DFT results

r²SCAN gives Nb2RhTi3 (Cmmm) a 44 component of the elastic stiffness tensor in Voigt notation of 55.1 GPa, a 55 component of the elastic stiffness tensor in Voigt notation of 49.6 GPa and a 66 component of the elastic stiffness tensor in Voigt notation of 54.1 GPa.
r²SCAN predicts that Sc4Zr2C3S3 (C2/c) has an occupation n_3d per Sc atom of 1.8, an occupation n_4d per Zr atom of 2.8, an occupation n_2p per C atom of 3.5, an occupied C 2p band centre relative to E_F of -2.65 eV, an occupation n_3p per S atom of 4.8 and an occupied S 3p band centre relative to E_F of -4.60 eV.
HSE06 with spin–orbit coupling gives Hg0.4375Cd0.5625S/InP on InP(110) (remark: this method failed a lab check: barrier for electrons) a CBO (second layer − the first layer) of 0.580 eV.
r2SCAN+rVV10 gives La4P3Te (P6_3/mmc) a bandgap calculated with spin–orbit coupling (SOC) of 0.00 eV.
r2SCAN+rVV10 predicts that As2Rb2Sn (Ibam) (at T = 300 K) has a median speed of heat-carrying phonons along the lowest-κ direction of 0.98 km/s and a median lifetime of heat-carrying phonons along the direction of lowest thermal conductivity of 5.7 ps.
r2SCAN+rVV10 gives In2MnSSe3 (P1) an E above hull of 24 meV/atom, a cohesion energy of 3.62 eV/atom and a theoretical density of 4.89 g/cc.
HSE predicts that BiCeRb2Se4 (P2/m) has a calculated minimum direct energy gap of 2.55 eV.
r²SCAN gives rhombohedral KNbO3 (R3m) (remark: signs depend on the cell's orientation) a SHG coefficient d33 of 18.5 pm/V, a SHG coefficient d31 of 12.4 pm/V and a SHG coefficient d22 of -5.35 pm/V.
r2SCAN+rVV10 predicts that Br4NpTl (C2/c) has a magnitude of m_s(Np) with SOC of 3.62 μ_B and a total spin magnetization with SOC of 3.88 μB per formula unit.
r²SCAN predicts that In4IrRhSr2 (Amm2) has an interband imaginary permittivity ε″ at 0.5 eV of 46, an interband imaginary permittivity ε″ at 0.75 eV of 33, an interband imaginary permittivity ε″ at 1 eV of 25, an interband imaginary permittivity ε″ at 1.25 eV of 23, an interband imaginary permittivity ε″ at 1.5 eV of 20 and an interband imaginary permittivity ε″ at 2 eV of 11.
r2SCAN shifted to the HSE06 gap gives Ba2Nd2Cu2Ti2O11 (P4/mmm) a zero-frequency electronic refractive index of 2.24, a clamped-ion dielectric permittivity ε(∞) of 5.02, a n at 589 nm of 2.36, an optical birefringence (λ → ∞) of 0.202, an optical birefringence at 589 nm of 0.300 and an Abbe value of 12.
r²SCAN gives AsGa4P2Sb (P3m1) a frequency of the lowest Γ-point optical mode (negative values denote imaginary frequencies) of 44.94 cm-1.
r2SCAN with HSE06 band edges gives a Ta_i center in Ag2O11Ta4 (R-3c) (remark: further charges may be stable) a transition level ε(+2/+1) measured from the VBM of 3.66 eV and a transition level ε(+2/+1) measured down from the CBM of 0.47 eV.
r²SCAN predicts that GaLaMg2Sn (I4mm) has an interband imaginary permittivity ε″ at 3 eV of 13 and an interband imaginary permittivity ε″ at 5 eV of 8.2.
r2SCAN+rVV10 gives I8Li6Zn (Fm-3m) a calculated E_g^dir (with SOC) of 2.21 eV.
r²SCAN gives Ca2Na3O6Ta (C2/m) an electron effective mass along [101] of 0.90 m_e, an electron effective mass along b of 1.2 m_e and an electron effective mass along [10−1] of 2.1 m_e.
HSE predicts that the (100) surface of MgO6Zn5 (C2/m) (6.4 Å thick) has a surface electron affinity of 3.29 eV.
r²SCAN predicts that F3Sc (P6/mmm) has a net spin moment of 0.00 μB/atom.
r2SCAN+D3(BJ) gives GaInLa2O6 (R-3) a relative permittivity ε_r (electronic contribution, averaged over directions) of 4.581, a static refractive index n(0) averaged over directions of 2.140 and a birefringence Δn (n_e − n_o) of -0.090.
r²SCAN predicts that CdTiBr6 (R-3) (remark: without LO-TO splitting) has a highest Γ-point phonon frequency of 228 cm-1.
r2SCAN+U gives F6HfNi (R-3) (at T = 600 K) a median mean free path (MFP) of heat-conducting phonons of 5.8 nm, a κ-weighted median phonon speed of 2.4 km/s and a median relaxation time τ of the heat carriers of 2.4 ps.
r2SCAN with HSE06 band edges predicts that the largely disordered NiZr/a-ZrO2 interface, with 7 interfacial O atoms per nm² (remark: a learned potential made the glass; doubtful) has a p-type barrier height of 4.22 eV.
PBEsol+D3(BJ) predicts that a V_Li× center in H6LiNaSi (P312) (calculated in a cell of 72 atoms) has a total magnetization of the cell of 1 μ_B and a largest local magnetic moment (spin contribution) of 0.060 μ_B.
r²SCAN predicts that the (111) surface of CIn2Y6 (Fm-3m) (Y3In termination above C) has an electron work function of 3.47 eV.